Calculated properties

1. Cr3VCN (#44): GGA-PBEsol cell volume V (Z = 2) 116.9 Å³, volume per atom 9.742 Å³
2. Cs3NdAs2O6 (P-3m1): r2SCAN meta-GGA cell volume V (Z = 1) 259.2 Å³
3. barium gold zinc arsenide Ba3Au2Zn2As4 (#164): r2SCAN meta-GGA cell volume V 289.4 Å³, number of formula units Z 1
4. WNbS3Se (Pm): PBE+D3(BJ) cell volume V (12 atoms) 224.0 Å³, volume per atom 18.67 Å³
5. Y3Ni intermetallic (#63): r2SCAN meta-GGA cell volume V (Z = 4) 430.6 Å³
6. ZnSn intermetallic (#61): DFT-LDA cell volume V 352.3 Å³, number of atoms in the cell 16, volume per atom 22.02 Å³
7. platinum thallium iodide PtTl3I (#221): r2SCAN+rVV10 cell volume V 152.9 Å³, number of formula units Z 1
8. gallium phosphide: DFT-LDA cell volume V (8 atoms) 160.6 Å³
9. CsCdSbTe2S (#36): r2SCAN meta-GGA cell volume V (Z = 4) 853.9 Å³
10. Pt3IrSi2 (P-4m2): HSE12s cell volume V 89.32 Å³, number of atoms in the cell 6
11. NiTaTe2 (Pmna): r2SCAN+rVV10 cell volume V (Z = 4) 362.4 Å³, volume per atom 22.65 Å³
12. Mg6SeO5 (#157): r2SCAN-L cell volume V 161.1 Å³, number of formula units Z 1
13. Rb2GeBr2I2 (I4/mmm): vdW-DF3-opt2 cell volume V 537.0 Å³, number of formula units Z 2
14. Au3Bi intermetallic (#166): r2SCAN meta-GGA cell volume V (hexagonal axes) 760.0 Å³, number of atoms in the cell 36, volume per atom 21.11 Å³
15. Sc4MgFe (F-43m): r2SCAN meta-GGA cell volume V (96 atoms) 2111 Å³
16. thulium cobalt iridium boride TmCo2Ir2B4 (#77): GGA-PBE cell volume V (18 atoms) 203.8 Å³